Simulation summary

r²SCAN+rVV10 with HSE06 band edges gives a gallium selenide/MoSi2N4 van der Waals heterostructure a conduction band step from MoSi2N4 to GaSe of 0.253 eV.